Crystal & Symmetry & Theory & Result \\
\hline
Mg2VGa3 & Cmcm & r²SCAN & unit cell volume (24 atoms) 417.8 Å³; volume per atom 17.41 Å³ \\
HfTaCAs & P-6m2 & r²SCAN & unit cell volume (Z = 2) 118.9 Å³ \\
SnGeO3 & R-3 & vdW-DF & unit cell volume (hexagonal axes, Z = 6) 498.4 Å³ \\
Sn2Ge3Se2Te2S & Cm & GGA-PBEsol & unit cell volume 504.4 Å³; number of atoms in the cell 20; volume per atom 25.22 Å³ \\
Sr3Au & Cmcm & r²SCAN & unit cell volume (Z = 4) 664.0 Å³ \\
Ho2MoC2 & P42/mnm & r²SCAN & unit cell volume 318.6 Å³; number of atoms in the cell 20 \\
CaAc2TcO6 & P21/c & r²SCAN & unit cell volume 290.2 Å³; number of atoms in the cell 20 \\
NaLiCuF6 & P312 & r²SCAN & unit cell volume (9 atoms) 105.7 Å³ \\